* ZnMoN2 in P63mc, hexagonal: r2SCAN+rVV10 average volume per atom 10.4 Å3/atom
* Ba3Pd2Ag3 in Cmcm: DFT-r2SCAN average volume per atom 29.9 Å3/atom
* Ba2CaRuO6 in I4/m, tetragonal: MACE-MPA-0 (machine-learned potential) (remark: not the ground state) average volume per atom 15.0 Å3/atom
* Ba3CaCuSi6O17 in Ama2: r2SCAN+U average volume per atom 14.7 Å3/atom
* La2GdO4 in P-3m1, trigonal: DFT-r2SCAN average volume per atom 17.5 Å3/atom
* HfNi9Zn2 in P4/mmm, tetragonal: DFT-r2SCAN average volume per atom 11.6 Å3/atom
* Cu5AgP2 in P4/mmm, tetragonal: r2SCAN+rVV10 average volume per atom 12.6 Å3/atom
* K2LaAgI6 in P-3m1, trigonal: PET-MAD-S 1.6 (machine-learned potential) average volume per atom 43.8 Å3/atom
* LaYTa2O8 in C2, monoclinic: PBE0-1/3 average volume per atom 12.9 Å3/atom
* Ca2Pt5Ge3 in Ibam, orthorhombic: DFT-r2SCAN average volume per atom 18.8 Å3/atom
* CsPbNiF6 in P312, trigonal: r2SCAN+U average volume per atom 20.4 Å3/atom
* CaScAlSiO6 in C2, monoclinic: DFT-r2SCAN average volume per atom 11.7 Å3/atom
* Cs3SbF8 in P63mc, hexagonal: DFT-r2SCAN average volume per atom 20.1 Å3/atom
* PtAlO4 in P-421m: DFT-PBEsol average volume per atom 9.9 Å3/atom
* MgCuAl in Fmmm, orthorhombic: DFT-r2SCAN average volume per atom 15.7 Å3/atom
* V5Mo2Cr in Pbam, orthorhombic: DFT-r2SCAN average volume per atom 13.7 Å3/atom
* Pb2InGaTe5 in Cm, monoclinic: r2SCAN+rVV10 average volume per atom 34.5 Å3/atom
* CaCuVTe3 in P21/m: r2SCAN+rVV10 average volume per atom 25.1 Å3/atom
* Ta2NbMo3 in C2/m, monoclinic: PET-MAD-S 1.6 (machine-learned potential) average volume per atom 16.8 Å3/atom
* Ta3RhFe2Al3 in P-62m, hexagonal: DFT-HSE06 average volume per atom 14.5 Å3/atom
* CoIrO3 in P-1, triclinic: r2SCAN+U average volume per atom 11.6 Å3/atom
* Mg2Cd2Te3Se in P-4m2: r2SCAN+rVV10 average volume per atom 32.0 Å3/atom
* EuSc2O4 in Fd-3m, cubic: DFT-r2SCAN average volume per atom 13.9 Å3/atom
* PbCuAsS4 in I-4, tetragonal, I-4-type order, 33% pairs of dissimilar atoms: DFT-PBEsol average volume per atom 22.2 Å3/atom